{"formula": "Fr2Tl3Pb", "sg": "C2/c", "xc": "r²SCAN", "unit-cell volume (Z = 4) [Å³]": 1100}
{"formula": "L10 PtZn", "sg": "P4/mmm", "xc": "GGA-PBEsol", "unit-cell volume (Z = 1) [Å³]": 27.93}